Calculated properties

Compound & Symmetry & System & Theory & Mean width of the phonons, as a share of their frequency, at 300 K by the Boltzmann equation in HSE06 [%] & Share of the lattice thermal conductivity that is tunnelling between modes at 300 K by the Boltzmann equation in HSE06 [%] \\
\hline
delafossite cuprous ferrite & R$\bar{3}$m & temperature: 300 & Boltzmann equation in the hybrid HSE06 & 1.90 & 1.00 \\